Simulation summary

* NbWSnP in #44: r²SCAN cell volume 142.3 Å³, number of atoms in the cell 8, volume per atom 17.78 Å³
* PbSb2Te4 in #166: LDA volume of the unit cell (hexagonal axes, Z = 3) 670.8 Å³
* Ba24Cr7MoO48 in #8: r²SCAN unit cell volume 3250 Å³, number of formula units Z 2
* Cs2MoO4 in C2/m: GGA-PBE cell volume V (28 atoms) 683.2 Å³, volume per atom 24.40 Å³
* SrAu2SiSSe3 in #1: AM05 unit cell volume (Z = 1) 203.7 Å³
* Y2Ga3Al3 in #47: HSE12s unit-cell volume (8 atoms) 153.3 Å³
* Mg3Pt2In in #123: r²SCAN volume of the unit cell 106.5 Å³, number of formula units Z 1
* Sn5SiGe6 in #156: PET-OMat-S (machine-learned potential) volume of the conventional unit cell 344.4 Å³, number of formula units Z 1
* TlPO3 in P-421c: GGA-PBEsol unit cell volume (40 atoms) 636.3 Å³, volume per atom 15.91 Å³
* Sn3Si4 in #166: GGA-PBEsol conventional cell volume (hexagonal axes) 1088 Å³, number of atoms in the cell 42, volume per atom 25.90 Å³
* stannous sulfide in #11: r2SCAN+rVV10 volume of the conventional unit cell (Z = 2) 96.92 Å³, volume per atom 24.23 Å³
* CuTiSbS4 in #156: r2SCAN+rVV10 cell volume (7 atoms) 138.8 Å³